Simulation summary

Crystal  Symmetry  System  Functional  Remark  Result
Ir6LiAl5  Cmmm  +0.5% uniaxial strain along [001]  DFT (r2SCAN)  -  lattice constant a 4.198 Å; lattice constant b 12.59 Å; lattice constant c 5.997 Å; density 13.57 g/cm³; mean distance to the nearest neighbour 2.561 Å; shortest distance from Li to its first shell of neighbours 2.585 Å
Ba2PdPaS5  Cmc2_1  -  r²SCAN+rVV10  -  states at the Fermi level per eV per atom of its element (Ba 5d) 0.044; states at the Fermi level per eV per atom of its element (Pd 4d) 0.76; states at the Fermi level per eV per atom of its element (Pa 6d) 0.11; states at the Fermi level per eV per atom of its element (Pa 5f) 0.26; states at the Fermi level per eV per atom of its element (S 3p) 0.20
MgW4O12  P1  -  r²SCAN+U  -  elastic constant (C24) -8.5 GPa; elastic constant (C25) -1.8 GPa; elastic constant (C26) -1.7 GPa; elastic constant (C34) 18.6 GPa; elastic constant (C35) -4.2 GPa; elastic constant (C36) -2.0 GPa
Hf4ZrIn  C2/m  -  DFT (r2SCAN)  -  reflectance (450 nm) 50 %; reflectance (550 nm) 55 %; reflectance (633 nm) 57 %; reflectance (650 nm) 57 %
Fm-3m TbAs(100) on Ima2 Ba2In2O5(100)  -  -  r²SCAN+rVV10  -  shortest distance across 2.06 Å
lanthanum hexaboride (111) [Pm-3m]/tin(101) [I4_1/amd] stack  -  -  r²SCAN+rVV10  -  work of separation 1.03 J/m²; shortest distance across 2.46 Å; contact potential -0.20 eV
ScTiN2  R-3m  -  DFT (r2SCAN)  -  spin polarisation of the current, negative for the minority spin 0.00 %; lowest plasma frequency of any direction 5.56 eV; highest plasma frequency of any direction 5.72 eV; resistivity times mean free path 9.9 10⁻¹⁶ Ω m²; resistivity times mean free path, along the best axis 9.9 10⁻¹⁶ Ω m²; resistivity times mean free path, along the worst axis 9.9 10⁻¹⁶ Ω m²
YCuW2O8  P-1  Zr_{Y}, in the growth that favours it most  r²SCAN with HSE06 band edges  further charges may be stable  formation energy with Fermi level in mid gap 1.32 eV
VO2  C2/m  -  r²SCAN+U  -  mean phonon frequency (V) 326 cm-1; mean phonon frequency (O) 453 cm-1
chromium(III) metaphosphate (CrP3O9)  P2_1/c  -  hybrid DFT (HSE06)  -  calculated least direct gap 5.34 eV
MgHfAs2  C2/m  -  hybrid DFT (HSE06)  -  volume 20.5 Å³ per atom
half-Heusler TiCoAs  -  -  DFT (r2SCAN)  signs depend on the cell's orientation  ions' part of the Pockels coefficient (r41) -1.03 pm/V
Cu2ScF8  C2/m  -  DFT (r2SCAN)  -  elastic constant (C11) 150 GPa; elastic constant (C12) 46.1 GPa; elastic constant (C13) 45.3 GPa; elastic constant (C22) 210 GPa; elastic constant (C23) 49.4 GPa; elastic constant (C33) 117 GPa
C3H6O  P2_1/c  at 6 GPa  HSE06+BSE  -  binding energy of the lowest direct exciton 2.424 eV; energy of the lowest bright exciton 4.168 eV; refractive index at 589 nm with excitons 1.816
Mg2InNbN4  Pmn2_1  -  DFT (r2SCAN)  -  nearest neighbours (Nb–N) 1.94 Å; nearest neighbours (Mg–N) 2.09 Å; nearest neighbours (In–N) 2.15 Å
Cu4Al  P2_13  electrons  r²SCAN + spin-orbit coupling  The undoped crystal's own electrons and holes change the coefficient by 10 μV/K or more up to 10²¹ per cm³ at 300 K, up to 10²¹ at 600 K and up to 10²¹ at 900 K, and the second set's often at heavier doping and lower temperature too. Those values, of which some even have their sign reversed, hang on the overlap, and on giving electrons and holes the same relaxation time. r2SCAN can close a real gap. HSE06 gives these bands no gap  highest power factor over relaxation time (900 K) 0.0015 ×10¹⁰ W/(m K² s)
Ca3Ga2As4  C2/c  on the lattice of Ca3Ga2P4  DFT (r2SCAN)  -  mean distance to the nearest neighbour 2.548 Å; mean distance from the As site to its 2 nearest neighbours 2.433 Å
Zr2ON2  P1  -  DFT (r2SCAN)  -  energy above hull 6 meV/atom; cohesive energy 7.16 eV/atom; density 5.76 g/cm³
Zr5Ge3N  P6_3/mcm  -  DFT (r2SCAN)  -  electrons per atom (filled shells, N 2p) 4.1; band centre from the Fermi level (filled shells, N 2p) -4.52 eV
MgCdSi2P4  I-4  Vac_{P}^×, P-rich  DFT (r2SCAN)  -  formation energy 3.15 eV
delafossite LaCuO2  R-3m  O vacancy, in the growth that favours it most  r²SCAN with HSE06 band edges  further charges may be stable  formation energy with Fermi level in mid gap 3.70 eV
ScHf2Zr5  I4/mmm  -  DFT (r2SCAN)  -  states at the Fermi level per eV per atom of its element (Sc 3d) 0.81; states at the Fermi level per eV per atom of its element (Hf 5d) 1.18; states at the Fermi level per eV per atom of its element (Zr 4d) 1.28
Nb2AlC MAX phase  P63/mmc  at 300 K  DFT (r2SCAN)  -  cubic forces at classical thermal displacements percent of harmonic 12; four phonon percent of heat carrying phonons scattering 13; tunnelling percent of conductivity 0.00
Au8In3  C2/m  -  DFT (r2SCAN)  -  colour CIELAB (L*) 89; colour CIELAB (a*) 0.00; colour CIELAB (b*) 5; colour CIELAB (C*) 5